First-principles data

| Formula | Symmetry | Method | Remark | Result |
|---|---|---|---|---|
| LuAuO₄ | Cmmm | r2SCAN+rVV10 | - | unit cell volume (Z = 2) 151.3 Å³ |
| CaLaPTe | R3m | LDA | - | cell volume (hexagonal axes, 12 atoms) 337.2 Å³ |
| LaGa₃ | Pm3̄m | r²SCAN | - | unit-cell volume 88.08 Å³; number of formula units Z 1; volume per atom 22.02 Å³ |
| HgAlSiO₄(OH) | Pnma | r²SCAN | - | unit cell volume 352.4 Å³; number of atoms in the cell 36 |
| hcp Ru | - | GGA-PBEsol | - | volume of the unit cell 26.46 Å³; number of atoms in the cell 2; volume per atom 13.23 Å³ |
| LaV₃SiBi | Amm2 | r²SCAN | - | conventional cell volume 742.7 Å³; number of atoms in the cell 36; volume per atom 20.63 Å³ |
| InTe | Fm3̄m | r2SCAN+SOC | - | unit cell volume 242.1 Å³; number of atoms in the cell 8 |
| FeO | I4/mmm | LDA | not the ground state | cell volume V (4 atoms) 37.19 Å³ |